Computed values

When CGaMo$_2$ MAX phase (P6$_3$/mmc) is calculated with r²SCAN, the average second-order on-site IFC of Mo atoms is 228 N/m, the average second-order on-site IFC of Ga atoms is 107 N/m and the average second-order on-site IFC of C atoms is 231 N/m.
We ran r2SCAN+U on α-FeO$_4$S and found that its average second-order on-site IFC of Fe atoms is 152 N/m, its average second-order on-site IFC of S atoms is 1230 N/m and its average second-order on-site IFC of O atoms is 367 N/m.
When RhTe6I3 (R-3c) is calculated with r2SCAN+rVV10, the average second-order on-site IFC of Rh atoms is 210 N/m, the average second-order on-site IFC of Te atoms is 108 N/m and the average second-order on-site IFC of I atoms is 43 N/m.
When cubic Ni$_2$O$_7$Y$_2$ (Fd$\bar{3}$m) is calculated with r2SCAN+U, the average second-order on-site IFC of Y atoms is 248 N/m, the average second-order on-site IFC of Ni atoms is 452 N/m and the average second-order on-site IFC of O atoms is 221 N/m.
We ran r²SCAN on rhombohedral BiF$_6$Na (R$\bar{3}$) and found that its average second-order on-site IFC of Na atoms is 56 N/m, its average second-order on-site IFC of Bi atoms is 675 N/m and its average second-order on-site IFC of F atoms is 128 N/m.
We ran r²SCAN on Nb2Ir2GaSb (I-42d) and found that its average second-order on-site IFC of Nb atoms is 240 N/m, its average second-order on-site IFC of Ir atoms is 257 N/m, its average second-order on-site IFC of Ga atoms is 130 N/m and its average second-order on-site IFC of Sb atoms is 223 N/m.
We ran r2SCAN+rVV10 on trigonal BaMg$_2$Sb$_2$ (P$\bar{3}$m1) and found that its average second-order on-site IFC of Ba atoms is 60 N/m, its average second-order on-site IFC of Mg atoms is 65 N/m and its average second-order on-site IFC of Sb atoms is 92 N/m.
We ran r²SCAN on monoclinic Gd$_2$O$_9$W$_2$ (P2$_1$/c) and found that its average second-order on-site IFC of Gd atoms is 179 N/m, its average second-order on-site IFC of W atoms is 739 N/m and its average second-order on-site IFC of O atoms is 243 N/m.
We ran r²SCAN on monoclinic BiLaO$_4$ (P2$_1$/c) and found that its average second-order on-site IFC of La atoms is 178 N/m, its average second-order on-site IFC of Bi atoms is 422 N/m and its average second-order on-site IFC of O atoms is 155 N/m.
When orthorhombic C$_4$NbTi$_3$ (Cmmm) is calculated with r²SCAN, the average second-order on-site IFC of Ti atoms is 256 N/m, the average second-order on-site IFC of Nb atoms is 298 N/m and the average second-order on-site IFC of C atoms is 248 N/m.
We ran r²SCAN on orthorhombic AgPS$_4$Zn (Pna2$_1$) and found that its average second-order on-site IFC of Ag atoms is 44 N/m, its average second-order on-site IFC of Zn atoms is 103 N/m, its average second-order on-site IFC of P atoms is 346 N/m and its average second-order on-site IFC of S atoms is 157 N/m.
When orthorhombic BGaMn (Cmmm) is calculated with r²SCAN, the average second-order on-site IFC of Mn atoms is 204 N/m, the average second-order on-site IFC of Ga atoms is 95 N/m and the average second-order on-site IFC of B atoms is 242 N/m.
When Ni2AuSn4 (R-3m) is calculated with r²SCAN, the average second-order on-site IFC of Ni atoms is 108 N/m, the average second-order on-site IFC of Au atoms is 96 N/m and the average second-order on-site IFC of Sn atoms is 114 N/m.
We ran r2SCAN+rVV10 on orthorhombic Ag$_3$CsEr$_2$Te$_5$ (Cmcm) and found that its average second-order on-site IFC of Cs atoms is 31 N/m, its average second-order on-site IFC of Ag atoms is 46 N/m, its average second-order on-site IFC of Er atoms is 83 N/m and its average second-order on-site IFC of Te atoms is 93 N/m.
We ran r²SCAN on orthorhombic Ba$_3$Ga$_2$N$_4$ (Pnna) and found that its average second-order on-site IFC of Ba atoms is 90 N/m, its average second-order on-site IFC of Ga atoms is 245 N/m and its average second-order on-site IFC of N atoms is 149 N/m.
We ran r²SCAN on monoclinic RbEr(SeO₃)Cl₂ (P2₁/c, No. 14) and found that its average second-order on-site IFC of Rb atoms is 23 N/m, its average second-order on-site IFC of Er atoms is 220 N/m, its average second-order on-site IFC of Se atoms is 565 N/m, its average second-order on-site IFC of Cl atoms is 50 N/m and its average second-order on-site IFC of O atoms is 245 N/m.